Calculated properties

| crystal | space group | case | method | remark | result |
|---|---|---|---|---|---|
| monoclinic AuPt₈Ni₂ | #12 | - | r²SCAN+SOC | - | magneto-crystalline anisotropy energy density K_MCA 1.58 MJ/m³; magnetocrystalline anisotropy energy 0.80 meV per magnetic atom; magnetocrystalline anisotropy field μ₀H_A 14 T; hardness parameter κ 4.92; theoretical maximum energy product 16 kJ/m³; spin magnetisation 0.29 T |
| Sc2TiRh3 | Cmmm | - | r2SCAN meta-GGA | - | R at λ = 450 nm 39 %; R at λ = 550 nm 43 %; R at λ = 633 nm 49 %; R at λ = 650 nm 51 % |
| orthorhombic OsSrO₄ | #57 | - | r2SCAN meta-GGA | - | partial DOS of Sr 4d states at EF per eV and Sr atom 0.027; partial DOS of Os 5d states at EF per eV and Os atom 0.58; partial DOS of O 2p states at EF per eV and O atom 0.15 |
| YVO4 | I41/amd | - | r2SCAN meta-GGA | - | √⟨u²⟩ per Cartesian component for Y at 298 K 0.069 angstrom; √⟨u²⟩ per Cartesian component for V at 298 K 0.067 angstrom; √⟨u²⟩ per Cartesian component for O at 298 K 0.096 angstrom |
| Ba3TiS5 | I4/mcm | - | r²SCAN+rVV10 | - | mh* (ab plane) 1.4 m_e; hole effective mass along the c axis 0.39 m_e |
| LiSi2P3 | Imm2 | - | optB86b-vdW | - | enthalpy of formation -0.31 eV per atom |
| monoclinic In₄Au₅ | #12 | - | r2SCAN meta-GGA | - | principal EFG component Vzz at the In site -11.8 ×10²¹ V/m²; asymmetry parameter η of the In EFG tensor 0.25; magnitude of CQ(In) 220 MHz; highest zero-field quadrupole resonance frequency of the In nuclei 36.5 MHz |
| LiH2AsO4 | Pna21 | - | r2SCAN meta-GGA | signs depend on the cell's orientation | piezo constant e15 -0.22 C m⁻²; piezo constant e24 0.03 C m⁻²; piezo constant e31 -0.23 C m⁻²; piezo constant e32 0.05 C m⁻²; piezo constant e33 -0.47 C m⁻² |
| rhombohedral Zn₉Zr₂La | #166 | - | r2SCAN meta-GGA | metallic, and in good metals electrons carry most of the heat | Pugh's ratio B/G 1.74; longitudinal elastic wave velocity (vl) 4.82 km/s; speed of sound (transverse waves) 2.75 km/s; average sound speed v_avg 3.06 km/s; Debye characteristic temperature 353 K; κph,min 0.87 W/m-K |
| trigonal V₂HfS₃Se₃ | #156 | in the HfSn₂S₃Se₃ lattice | r²SCAN+D3(BJ) | - | calculated band gap Eg 0.00 eV |
| MoVC2 | - | (10-10) film, about 10 Å thick | DFT (PBEsol) | - | WF 4.64 eV |
| orthorhombic Cs₂AsPS₆ | #44 | - | DFT (PBEsol) | - | atomic volume 29.9 Å³/atom |
| triclinic ZnAg₂BaF₈ | #2 | - | r²SCAN shifted to the HSE06 gap | - | n∞ 1.70; high-frequency dielectric constant 2.88; real refractive index (589 nm) 1.78; long-wavelength refractive-index anisotropy 0.244; Δn(589 nm) 0.351; Abbe number (νd) 7.4 |
| tetragonal ZnNb₄Si | #124 | - | r2SCAN meta-GGA | - | enthalpy of formation -0.34 eV per atom |
| HgCdS2 | Pmn21 | Hg on Cd's site | HSE06 hybrid DFT | - | trap level Et − Ev (0/2+) 0.01 eV; trap depth Ec − Et (0/2+) 1.23 eV |
| monoclinic Pr₂OSe₂ | #14 | - | r2SCAN meta-GGA | 4f levels left out | calculated band gap Eg 2.42 eV |